Computed values

At the DFT-r2SCAN level, LiPS4Zn (space group I-4) (at 300 kelvin) shows a lattice thermal conductivity within one 100 nm grain (a) of 2.7 W/(m K), a lattice thermal conductivity within one 100 nm grain (b) of 2.7 W/(m K) and a lattice thermal conductivity within one 100 nm grain (c) of 3.2 W/(m K). According to r²SCAN+rVV10, Cs3PaS6Sr2 (space group C2/m) (at 300 kelvin) has a lattice thermal conductivity within one 100 nm grain (a) of 1.4 W/(m K), a lattice thermal conductivity within one 100 nm grain (b) of 1.3 W/(m K) and a lattice thermal conductivity within one 100 nm grain (c) of 1.1 W/(m K).